First-principles data

We ran HSE06 on Br4 Pd4 Te3 [P1̄, no. 2] and found that its calculated monolayer bandgap Eg is 1.53 eV.
When Cl3 Li1 Zn1 [Cmc2₁, no. 36] is calculated with HSE06, the calculated monolayer bandgap Eg is 6.27 eV.
We ran r2SCAN+U+rVV10 on Cl6 Mo1 Na2 [R3̄, no. 148] and found that its calculated monolayer bandgap Eg is 1.30 eV and its calculated monolayer minimum same-spin direct bandgap is 1.45 eV.
We ran HSE06 on C₁₁H₁₆Cu₃N₆OS₃ [P1̄, no. 2] and found that its calculated monolayer bandgap Eg is 1.82 eV.
We ran HSE06 on O1 Tl2 [R3̄m, no. 166] and found that its calculated monolayer bandgap Eg is 1.38 eV.
When I7 Te1 Y3 [P3m1, no. 156] is calculated with HSE06, the calculated monolayer bandgap Eg is 3.27 eV.
We ran HSE06 on AuInTe2 [P-1] and found that its calculated monolayer bandgap Eg is 1.28 eV.